Computed values

beta-B6O / r2SCAN / volume of the unit cell: 409.4 Å³ / number of atoms in the cell: 56
SnTi2 in P6_3/mmc / PBEsol / volume of the conventional unit cell: 106.2 Å³ / number of atoms in the cell: 6 / volume per atom: 17.70 Å³